With PBEsol, we obtain for HfZrTi4N6 (C2) a volume of the unit cell of 243.3 Å³, a number of atoms in the cell of 24 and a volume per atom of 10.14 Å³.
Calculations on RuTm3 (Pnma) with r²SCAN yield a cell volume V of 398.1 Å³ and a number of atoms in the cell of 16.
With r²SCAN, we obtain for PtLaGe (P63/mmc) a unit cell volume of 138.2 Å³ and a number of atoms in the cell of 6.
With r2SCAN+U, we obtain for Rb2Co4O7 (C2) a unit cell volume of 406.1 Å³ and a number of formula units Z of 2.
With r²SCAN, we obtain for ordered Ta0.5Nb0.5C (P63/mmc) a unit-cell volume of 89.20 Å³ and a number of atoms in the cell of 8.
With r²SCAN, we obtain for WMoRuPt (Ama2) a volume of the unit cell of 242.3 Å³ and a number of atoms in the cell of 16.
Calculations on Al2ZnCu2 (Pmmn) with r²SCAN yield a unit cell volume of 143.8 Å³ and a number of formula units Z of 2.
Calculations on GaAsS3Se (P1) with PET-OMAD-S (machine-learned potential) yield a volume of the unit cell (6 atoms) of 142.9 Å³.